Computed values

| formula | symmetry | method | result |
|---|---|---|---|
| LaAuSb2 | P4/nmm | r2SCAN+rVV10 | unscreened plasma energy of the conduction electrons 4.47 eV; unscreened plasma energy (minimum over polarisation directions) 1.41 eV; lowest plasmon energy ħω_pl 13.36 eV; solar absorptivity of the opaque material 45 %; visible transmittance T$_{vis}$ at a film thickness of 10 nm 17 %; hyperbolic spectral bandwidth Δ(ħω) 0.58 eV |
| tetragonal Sr$_{2}$MgAu$_{4}$Si$_{3}$ | P$\bar{4}$m2 | r²SCAN | unscreened plasma energy of the conduction electrons 4.98 eV; unscreened plasma energy (minimum over polarisation directions) 4.90 eV; lowest plasmon energy ħω_pl 13.18 eV; −ε$_{1}$/ε$_{2}$ at 633 nm 0.07; solar absorptivity of the opaque material 41 %; visible transmittance T$_{vis}$ at a film thickness of 10 nm 32 % |
| tetragonal LaIn | P4/mmm | r²SCAN | unscreened plasma energy of the conduction electrons 3.59 eV; unscreened plasma energy (minimum over polarisation directions) 2.93 eV; lowest plasmon energy ħω_pl 11.58 eV; −ε$_{1}$/ε$_{2}$ at 633 nm 0.17; solar absorptivity of the opaque material 41 %; visible transmittance T$_{vis}$ at a film thickness of 10 nm 21 % |
| monoclinic YPtZn$_{11}$ | C2/m | r²SCAN | unscreened plasma energy of the conduction electrons 5.27 eV; unscreened plasma energy (minimum over polarisation directions) 4.76 eV; lowest plasmon energy ħω_pl 12.76 eV; −ε$_{1}$/ε$_{2}$ at 633 nm 0.59; solar absorptivity of the opaque material 31 %; visible transmittance T$_{vis}$ at a film thickness of 10 nm 25 % |
| Sr2Pt4Ga3As | P-4m2 | r²SCAN | unscreened plasma energy of the conduction electrons 4.26 eV; unscreened plasma energy (minimum over polarisation directions) 2.29 eV; lowest plasmon energy ħω_pl 12.38 eV; −ε$_{1}$/ε$_{2}$ at 633 nm 0.70; solar absorptivity of the opaque material 36 %; visible transmittance T$_{vis}$ at a film thickness of 10 nm 33 % |
| La2Cu3GaAl4 | P-4m2 | r²SCAN | unscreened plasma energy of the conduction electrons 4.65 eV; unscreened plasma energy (minimum over polarisation directions) 3.65 eV; lowest plasmon energy ħω_pl 13.37 eV; solar absorptivity of the opaque material 41 %; visible transmittance T$_{vis}$ at a film thickness of 10 nm 24 %; hyperbolic spectral bandwidth Δ(ħω) 0.00 eV |
| tetragonal Ca$_{2}$MgIr$_{4}$Ga$_{3}$ | P$\bar{4}$m2 | r²SCAN | unscreened plasma energy of the conduction electrons 3.42 eV; unscreened plasma energy (minimum over polarisation directions) 2.66 eV; lowest plasmon energy ħω_pl 14.31 eV; −ε$_{1}$/ε$_{2}$ at 633 nm 0.10; solar absorptivity of the opaque material 41 %; visible transmittance T$_{vis}$ at a film thickness of 10 nm 23 % |
| orthorhombic La$_{5}$CoAl$_{2}$ | Pbam | r²SCAN | unscreened plasma energy of the conduction electrons 2.09 eV; unscreened plasma energy (minimum over polarisation directions) 1.78 eV; lowest plasmon energy ħω_pl 11.77 eV; −ε$_{1}$/ε$_{2}$ at 633 nm 0.11; solar absorptivity of the opaque material 40 %; visible transmittance T$_{vis}$ at a film thickness of 10 nm 21 % |
| tetragonal MgZr$_{3}$Mn$_{2}$ | P4/mmm | r²SCAN | unscreened plasma energy of the conduction electrons 4.26 eV; unscreened plasma energy (minimum over polarisation directions) 3.61 eV; lowest plasmon energy ħω_pl 14.59 eV; −ε$_{1}$/ε$_{2}$ at 633 nm 0.22; solar absorptivity of the opaque material 40 %; visible transmittance T$_{vis}$ at a film thickness of 10 nm 25 % |
| hexagonal Zr$_{6}$RuBi$_{2}$ | P$\bar{6}$2m | r²SCAN | unscreened plasma energy of the conduction electrons 2.98 eV; unscreened plasma energy (minimum over polarisation directions) 1.88 eV; lowest plasmon energy ħω_pl 16.73 eV; solar absorptivity of the opaque material 45 %; visible transmittance T$_{vis}$ at a film thickness of 10 nm 24 %; hyperbolic spectral bandwidth Δ(ħω) 0.00 eV |
| Ba6Ge2ON | Fm-3m | r2SCAN+rVV10 | unscreened plasma energy of the conduction electrons 2.35 eV; lowest plasmon energy ħω_pl 0.91 eV; transparency bandwidth above the plasmon resonance 0.00 eV; solar absorptivity of the opaque material 67 %; visible transmittance T$_{vis}$ at a film thickness of 10 nm 45 %; mean ε2 over 800–2500 nm (interband only, no Drude term) 3.6 |
| tetragonal Sr$_{2}$Ni$_{4}$SbAs$_{3}$ | P$\bar{4}$m2 | r²SCAN | unscreened plasma energy of the conduction electrons 3.73 eV; unscreened plasma energy (minimum over polarisation directions) 2.38 eV; lowest plasmon energy ħω_pl 15.16 eV; −ε$_{1}$/ε$_{2}$ at 633 nm 0.36; solar absorptivity of the opaque material 45 %; visible transmittance T$_{vis}$ at a film thickness of 10 nm 51 % |
| orthorhombic Ag$_{4}$AuZn$_{2}$ | Pbam | r²SCAN | unscreened plasma energy of the conduction electrons 6.97 eV; unscreened plasma energy (minimum over polarisation directions) 6.27 eV; −ε$_{1}$/ε$_{2}$ at 633 nm 1.7; solar absorptivity of the opaque material 20 %; visible transmittance T$_{vis}$ at a film thickness of 10 nm 31 %; hyperbolic spectral bandwidth Δ(ħω) 0.00 eV |
| orthorhombic SrCu$_{6}$Zn$_{6}$ | Immm | r²SCAN | unscreened plasma energy of the conduction electrons 5.48 eV; unscreened plasma energy (minimum over polarisation directions) 5.06 eV; lowest plasmon energy ħω_pl 11.47 eV; −ε$_{1}$/ε$_{2}$ at 633 nm 1.7; solar absorptivity of the opaque material 21 %; visible transmittance T$_{vis}$ at a film thickness of 10 nm 32 % |
| tetragonal BaIr$_{4}$Ge$_{6}$ | I$\bar{4}$2m | r²SCAN | unscreened plasma energy of the conduction electrons 2.83 eV; unscreened plasma energy (minimum over polarisation directions) 0.98 eV; lowest plasmon energy ħω_pl 17.24 eV; solar absorptivity of the opaque material 55 %; visible transmittance T$_{vis}$ at a film thickness of 10 nm 24 %; hyperbolic spectral bandwidth Δ(ħω) 0.15 eV |